Simulation summary

La3AsO3 in R-3 was studied in DFT-r2SCAN, where its electron effective mass in the ab plane equals 0.49 m₀ and its electron effective mass along [001] equals 1.0 m₀.
Within r²SCAN+rVV10, orthorhombic InGaN$_{2}$(010) [wurtzite (10-10)] grown on trigonal GeO$_{2}$(10$\bar{1}$0) is found to have a shortest interatomic distance across the interface of 1.83 angstrom.
Within r²SCAN+SOC, AgBi2SbS6 in R3 is found to have a valence-band spin splitting Δ$_{v}$ of 29 meV, a spin splitting of the conduction band of 36 meV and a coefficient α of the linear-in-k spin splitting in the conduction band of 0.20 eV Å.
Within r²SCAN+rVV10, C$_{5}$H$_{12}$ClNO$_{2}$ in P2$_{1}$ is found to have an E$_{hull}$ of 97 meV/atom, a cohesive energy per atom of 4.20 eV/atom and a mass density of 1.39 g/cm3.
BiTeO$_{4}$ in C2 was studied in r²SCAN+SOC, where its valence-band spin splitting Δ$_{v}$ equals 6 meV, its valence-band spin-splitting constant equals 0.21 eV Å, its spin splitting of the conduction band equals 0.00 meV and its coefficient α of the linear-in-k spin splitting in the conduction band equals 0.13 eV Å.
Pt$_{3}$ZnY$_{2}$ in R$\bar{3}$m (on the lattice of Y2ZnNi3) was studied in MS1, where its average DOS within approximately ±0.2 eV of the Fermi level equals 0.466 states/eV per atom.
Within r²SCAN+U, CeCm$_{3}$(PO$_{4}$)$_{4}$ in Cm is found to have an E$_{hull}$ of 17 meV/atom, a mass density of 6.67 g/cm3 and a total magnetic moment of 6 μB per formula unit.
Within r²SCAN+SOC, Hf6MnBi2 in P-62m is found to have a μ$_{orb}$ of Mn (spins ∥ [210]) of -0.049 Bohr magnetons.
Within r²SCAN+U, Sr5Ca3Mn7TiO24 in Cm is found to have an atomic volume of 10.9 Å³/atom.
Sn$_{5}$Te$_{7}$ in C2/m was studied in r²SCAN+rVV10, where its compression modulus equals 31 GPa.
Within DFT-r2SCAN, IrS$_{2}$Br in R$\bar{3}$m is found to have an E$_{hull}$ of 74 meV/atom, a cohesive energy per atom of 3.93 eV/atom, a mass density of 6.77 g/cm3 and a ΔE$_{f}$ with SOC of -0.344 eV/atom.
Cu$_{4}$AgRh$_{3}$ in Cm was studied in DFT-HSE06, where its calculated bandgap equals 0.00 eV.